Computed values

Within r2SCAN+rVV10, CdF2O6S2 (No. 147) is found to have a hull distance of 0.0 meV per atom, a cohesion energy of 4.05 eV atom⁻¹ and a density ρ of 3.29 g cm⁻³. Within r2SCAN+rVV10 shifted to the HSE06 gap, Ag3Cl8Pa (No. 21) is found to have an a-axis refractive index at 589 nm of 2.02, a RI at 589 nm (along b) of 1.98 and a c-axis refractive index at 589 nm of 2.01. Ga3LaSc2 (No. 123) ((001) biaxial strain, ε = -0.8%) was studied in r2SCAN, where its lowest Γ-point phonon frequency excluding acoustic modes (imaginary reported as negative) equals 77.47 cm^-1. Zr3Cu3Al2 (P-62m) was studied in r2SCAN, where its zz component of the Zr electric-field-gradient tensor in its principal axis system equals -5.36 ×10²¹ V/m², its EFG asymmetry parameter η at the Zr site equals 0.78, its Zr quadrupolar coupling magnitude equals 22.8 MHz, its max. NQR freq. (Zr) equals 6.26 MHz, its zz component of the Cu electric-field-gradient tensor in its principal axis system equals 0.95 ×10²¹ V/m² and its EFG asymmetry parameter η at the Cu site equals 0.96. Within HSE06, F6FeNi (No. 148) (at a pressure of 2 GPa) (remark: doubtful: the run may have ended in a false, metastable or unconverged electronic or spin state) is found to have a largest local magnetic moment (spin contribution) of 4.174 μB. Within r2SCAN, GaScZn (No. 186) is found to have an E_f of -0.62 eV atom⁻¹. Within r2SCAN, C2K2Pt (No. 164) is found to have an electron DOS mass mde of 0.86 m_e, an effective density of states for electrons at T = 300 K of 2e+19 cm⁻³, a gap to the next-higher conduction band of 1.13 eV, an effective mass (holes) of 0.49 m_e, a m*_DOS,h of 7.1 m_e and an effective DOS Nv (T = 300 K) of 4.7e+20 cm⁻³. CsSeS3 (P1) was studied in r2SCAN+rVV10, where its net spin moment equals 0.00 μ_B/atom. Within r2SCAN+rVV10, Re (0001) in contact with PtSi (011) is found to have a work of separation of 3.46 J/m2, a work of adhesion (lesser of the work of separation and twice the metal surface energy) of 3.46 J/m2, an equilibrium contact angle of 86 degrees and a separation between the metal and substrate slabs of 1.92 Å. Mo3Ta2W4 (110) (No. 129) was studied in learned potential, on a structure that it relaxed and DFT didn't, where its MLIP adsorption energy of O (MLIP-relaxed structure, no DFT relaxation) equals -1.99 eV. Within HSE06, Tl replacing Pb in F2O4Pb2S (No. 15) is found to have an ε(-/+) − Ev of 1.20 eV and an Ec − ε(-/+) of 3.85 eV. Ba2Zn(PO4)2 (C2/m) was studied in r2SCAN, where its density ρ equals 4.18 g cm⁻³, its energy relative to competing phases equals 37 meV per atom and its cohesion energy equals 5.49 eV atom⁻¹. CaCu2F8 (No. 97) was studied in r2SCAN, where its hull distance equals 75 meV per atom, its cohesion energy equals 3.83 eV atom⁻¹ and its density ρ equals 3.66 g cm⁻³. Within r2SCAN+rVV10, Pb (001) in contact with NbB (010) is found to have a work of separation of 2.59 J/m2, a work of adhesion (lesser of the work of separation and twice the metal surface energy) of 0.93 J/m2, an equilibrium contact angle of 0 degrees and a separation between the metal and substrate slabs of 2.16 Å. Within r2SCAN, AlIn3Y3 (No. 12) is found to have an avg. Bader charge (Y) of 1.53 e, an avg. Bader charge (In) of -1.50 e and an avg. Bader charge (Al) of -0.10 e. Cl6Mn2V (No. 12) was studied in r2SCAN+U+rVV10, where its average QTAIM atomic volume of Mn equals 11.1 Å3, its average QTAIM atomic volume of V equals 11.3 Å3 and its average QTAIM atomic volume of Cl equals 28.0 Å3. Within r2SCAN+SOC, p-type carriers in GeS2 (No. 137) is found to have a Seebeck coefficient α for a doping density of 1e+18/cm³ at 300 K of 692 μV/K, a Seebeck coefficient α for a doping density of 1e+19/cm³ at 300 K of 494 μV/K, a Seebeck coefficient α for a doping density of 1e+20/cm³ at 300 K of 296 μV/K and a Seebeck coefficient α for a doping density of 1e+21/cm³ at 300 K of 106 μV/K. Within an independent-particle absorption spectrum (r2SCAN+rVV10, shifted to HSE06's gap), IInTe (No. 156) is found to have a calculated absorption onset offset E_onset − Eg of 0.10 eV, a Δn at 589 nm of 0.051 and a 589 nm refractive index of 2.80. Within r2SCAN+rVV10, CsPaOS2 (P21/m) is found to have an electron band mass of 32.00 m_e. Within r2SCAN, CoCuNiS4 (No. 74) is found to have an electronic DOS at the Fermi energy of 0.31 per eV per atom. antiperovskite Sc3InC (Pm-3m) was studied in r2SCAN, where its colour parameter L* equals 74, its CIE a* equals -1, its b* equals -9 and its chroma (C*ab) equals 9. GeLi2Te4Zn (No. 82) was studied in r2SCAN's bands fitted to HSE06's (with spin-orbit coupling), where its HSE06+SOC band gap of the bands used equals 1.44 eV. Au5In2Ga2 (C2/m) was studied in r2SCAN (remark: elastically unstable), where its stiffness matrix element C44 equals -2.3 GPa, its stiffness matrix element C55 equals 14.7 GPa, its stiffness matrix element C66 equals 2.8 GPa, its stiffness matrix element C15 equals 4.1 GPa, its stiffness matrix element C25 equals -3.4 GPa and its stiffness matrix element C35 equals -3.4 GPa. Within r2SCAN+U+rVV10, Al2Br8Ni (No. 15) is found to have a m* of holes at 23° from the normal to (001) of 5.1 m_e, an effective mass of holes in a direction inclined at 4° to [10−1] of 5.8 m_e and a hole effective mass along the b axis of 6.2 m_e. Ag3Cu3Zn2 (No. 38) was studied in r2SCAN, where its ħω_p equals 7.80 eV, its Fermi-surface rms average of vF equals 11.3 ×10⁵ m/s, its resistivity–mean free path product (ρλ) equals 9.68 ×10⁻¹⁶ Ω m², its plasma frequency along the direction where it is lowest equals 7.18 eV, its Drude plasma energy (maximum over directions) equals 8.82 eV and its ρλ product along the best axis equals 7.76 ×10⁻¹⁶ Ω m². Within r2SCAN, BaGeMn (No. 129) is found to have a shear modulus of 23.4 GPa, a Young's modulus (Y) of 55.9 GPa, a Poisson ratio (ν) of 0.19, a density ρ of 5.45 g cm⁻³, a bulk modulus under hydrostatic loading of 28.2 GPa and a universal anisotropic index of 1.5. Within HSE06, Cs2FeH6Na (No. 164) is found to have a calculated energy band gap of 3.32 eV. Within r2SCAN, BaGa4O7 (No. 31) is found to have a hull distance of 37 meV per atom, a cohesion energy of 5.05 eV atom⁻¹ and a density ρ of 5.13 g cm⁻³. Ba2PbS2SrTe2 (No. 10) was studied in PET-MAD-S 1.6 (machine-learned potential), where its bulk elastic modulus equals 39 GPa. Within r2SCAN+rVV10, GdIO4 (No. 29) is found to have an electron band mass of 0.96 m_e. Sc2SeTe2 (No. 9) (under +4.5% shear between [010] and [001]) was studied in PBEsol, where its strain-induced change in total energy equals 6.004 meV per atom and its shear stress equals 1.564 GPa. Interstitial Li in ZrO2 (P42/nmc) was studied in HSE06 (remark: further charges may be stable), where its ε(0/+) − Ev equals 5.72 eV and its donor ionization energy (0/+) equals 0.01 eV.